DFT results

Formula	Symmetry	System	Method	Remark	Calculated band-gap energy [eV]
SrCa3Al4O10	P1, triclinic	-	GGA-PBEsol	-	3.50
Ca2VWO6	P21/c	-	r2SCAN+U	-	0.90
Tl2Mn3Br8	C2/m	-	HSE	-	4.29
neodymium monoantimonide	P4/mmm, tetragonal	-	HSE	4f levels left out	0.00
RuIr2O7	Cc	-	r2SCAN+rVV10	-	0.00
CuSbF7	Imma	-	r2SCAN+U	-	3.39
SrZn2O3	Immm, orthorhombic	-	HSE	-	2.97
CsRbCa2AsSb	P4mm, tetragonal	-	QSGW	-	2.66
CuNiF5	Immm, orthorhombic	-	HSE	-	2.57
CrNb3Se6	P6322, hexagonal	-	HSE	-	0.00
C4H18Cl6Hg3N2O2S2	P-1	-	r2SCAN+rVV10	-	3.20
Ta2Rh2GaSb	I-42d, tetragonal	-	HSE	-	1.34
Pb3SnSTe3	R3m, rhombohedral	uniaxial [0001] strain of +1%	HSE	-	0.75
Na3AsOS3	Cmc21, orthorhombic	-	HSE	-	3.40
C4H9N4Sb	P-1, triclinic	-	HSE	-	3.52
Ga3AlP2As2	Pmm2	-	AM05	-	1.21
Cs2CePmSe4	P2/m	-	HSE	4f levels left out	2.73
Rb2Cu2ThS4	C2/m, monoclinic	-	r²SCAN	-	1.31
CsBa2Fe2F11	I4/mmm, tetragonal	-	HSE	-	5.15
SrCaMgSbP	Cmc21, orthorhombic	-	HSE	-	1.43
CTe2	Pbcn	at 0.5 GPa	HSE06+D3	-	1.25
Cs2Rb2CdP2	R-3m, rhombohedral	with the lattice vectors of Cs2K2CdP2	DD-r2SCANH	-	1.86
Bi2OSe2	P4/nmm	-	GW (G0W0 from r2SCAN)	-	1.22
TiV2W	Immm, orthorhombic	(100) plane strained biaxially by -1%	HSE	-	0.00